{"compound": "SrZn(CO3)2", "space_group": "R-3", "method": "r2SCAN+rVV10", "cell volume V (hexagonal axes, 30 atoms) [Å³]": 342.0}
{"compound": "AgAuS2", "space_group": "C2/m", "method": "DFT (LDA)", "cell volume [Å³]": 147.8, "number of atoms in the cell": 8}
{"compound": "rubidium dichloroiodate", "space_group": "R-3m", "method": "r2SCAN+rVV10", "unit cell volume (hexagonal axes, 12 atoms) [Å³]": 384.6}
{"compound": "InNbO3", "space_group": "Fd-3m", "method": "DFT-r2SCAN", "unit cell volume [Å³]": 1182, "number of atoms in the cell": 80}
{"compound": "Pt3Cd", "space_group": "Cmmm", "method": "HSEsol+SOC", "volume of the unit cell (Z = 2) [Å³]": 123.9, "volume per atom [Å³]": 15.48}
{"compound": "BiSb2Te3", "space_group": "P-3m1", "method": "r2SCAN+D4", "unit cell volume (12 atoms) [Å³]": 402.7}
{"compound": "CuAgSn2Zn2Mn2Se8", "space_group": "C2", "method": "SevenNet-0 (machine-learned potential)", "unit-cell volume [Å³]": 845.5, "number of formula units Z": 2}
{"compound": "Cu7Si2", "space_group": "P-3m1", "method": "MACE-MPA-0 (machine-learned potential)", "conventional cell volume (Z = 1) [Å³]": 108.4, "volume per atom [Å³]": 12.05}